Simulation summary

A defect pair of the boron vacancy and an aluminum-for-boron substitution in h-BN (P63/mmc) was studied in PBE0 (remark: Al_B–v_B(0) has rearranged away from the named sites), where its transition level ε(0/-1) measured from the VBM equals 3.31 eV.
C12H14CuN4O4 (P21) was studied in r2SCAN+rVV10, where its 44 component of the elastic stiffness tensor in Voigt notation equals 11.1 GPa, its 55 component of the elastic stiffness tensor in Voigt notation equals 8.4 GPa, its 66 component of the elastic stiffness tensor in Voigt notation equals 4.0 GPa, its 15 component of the elastic stiffness tensor in Voigt notation equals 8.7 GPa, its 25 component of the elastic stiffness tensor in Voigt notation equals 2.7 GPa and its 35 component of the elastic stiffness tensor in Voigt notation equals 2.6 GPa.